DFT results

monoclinic ScInAl₂N₄ [C2/m] by r2SCAN → unit cell volume 161.8 Å³, number of atoms in the cell 16, volume per atom 10.11 Å³
monoclinic CoCu₂Al₃ [C2/m] by MACE-MPA-0 (machine-learned potential) → unit cell volume 301.1 Å³, number of atoms in the cell 24
CsRbFeCl4 [P-1] by r²SCAN+U+rVV10 → unit cell volume 433.3 Å³, number of atoms in the cell 14, volume per atom 30.95 Å³
monoclinic In₃Ga₂N₂Sb₃ [C2] by r2SCAN → volume of the unit cell 468.5 Å³, number of atoms in the cell 20
cubic TiMoHf₂ [Fm-3m] by PET-OMat-S (machine-learned potential) → cell volume V 303.7 Å³, number of atoms in the cell 16
monoclinic Mg₁₅MoSi₁₆O₄₈ [Cm] by r2SCAN → unit-cell volume 1358 Å³, number of atoms in the cell 160, volume per atom 8.490 Å³
NdFe12B6 [R-3m] by PBE → unit cell volume (hexagonal axes) 593.4 Å³, number of atoms in the cell 57
monoclinic Cu₄Zn₂SnGeSeS₃Te₄ [Cm] by PBEsol → volume of the conventional unit cell 745.4 Å³, number of formula units Z 2
tetragonal PdO₂ [P4₂/mnm] by r2SCAN → unit cell volume (6 atoms) 64.14 Å³
tetragonal KPd₂P₂ [I4/mmm] by r2SCAN → cell volume (Z = 2) 214.8 Å³
tetragonal HfTiO₄ [P-4m2] by PBE → unit cell volume (6 atoms) 64.23 Å³, volume per atom 10.71 Å³
tetragonal Cu₂CaGeS₄ [I-42m] by PET-OMAD-S (machine-learned potential) → cell volume (Z = 2) 316.8 Å³
CoAgAl2 [I-4m2] by PET-OMat-S (machine-learned potential) → cell volume V 112.7 Å³, number of atoms in the cell 8, volume per atom 14.09 Å³
hexagonal PtV₄S₈ [P6₃/mmc] by r2SCAN → unit cell volume (Z = 2) 428.0 Å³
orthorhombic TaNbO₂NF₃ [Pnma] by r²SCAN+rVV10 → volume of the conventional unit cell (32 atoms) 489.9 Å³
orthorhombic Na₂AuP [Cmcm] by PBE → cell volume V 353.7 Å³, number of formula units Z 4
orthorhombic CaS₃ [Aea2] by PET-OMat-S+D3(BJ) (machine-learned potential) → conventional cell volume (Z = 4) 341.8 Å³
orthorhombic TiOBr [Pmmn] by PBE0 → unit-cell volume 125.7 Å³, number of formula units Z 2, volume per atom 20.95 Å³
triclinic CuMg₄Ni₂O₈ [P-1] by r2SCAN → unit cell volume 144.9 Å³, number of atoms in the cell 15
Mo2SSe2Te [P3m1] by LDA → unit-cell volume 120.6 Å³, number of formula units Z 1, volume per atom 20.10 Å³
orthorhombic ScCuO₃ [Pbcm] by MACE-MPA-0 (machine-learned potential) → unit cell volume (Z = 4) 222.7 Å³
monoclinic Rb₄FeCrO₈ [Cm] by r²SCAN+U → volume of the conventional unit cell (Z = 2) 522.2 Å³
monoclinic HfAu₄Ag [C2/m] by GAM → unit cell volume 229.5 Å³, number of formula units Z 2, volume per atom 19.13 Å³
trigonal InZrNCl [P-3m1] by r2SCAN → cell volume 181.7 Å³, number of atoms in the cell 8
orthorhombic Tl₂ZnTe₂ [Ibam] by r²SCAN+rVV10 → volume of the conventional unit cell 658.4 Å³, number of formula units Z 4
Sc2GeS [R-3m] by PBEsol → unit cell volume (hexagonal axes) 223.7 Å³, number of formula units Z 3
pyrite-type PdSe₂ by r2SCAN → cell volume 242.6 Å³, number of atoms in the cell 12
cubic Mg₃Sr [Fm-3m] by r2SCAN → unit cell volume 450.8 Å³, number of atoms in the cell 16, volume per atom 28.18 Å³
TaCo [Pm-3m] by mBEEF (remark: not the ground state) → volume of the unit cell 28.28 Å³, number of formula units Z 1
monoclinic Cs₃PSeS₂ [Cm] by r2SCAN → unit cell volume (14 atoms) 501.3 Å³, volume per atom 35.80 Å³
Ca3Ni7In2 [R-3m] by r2SCAN → cell volume V (hexagonal axes) 587.9 Å³, number of formula units Z 3, volume per atom 16.33 Å³
triclinic Li₂BiIO₅ [P-1] by r2SCAN → volume of the conventional unit cell (72 atoms) 969.1 Å³, volume per atom 13.46 Å³